Cs2HfSe3 (Cmcm) by r2SCAN+rVV10 -> formation energy from the elements -1.62 eV per atom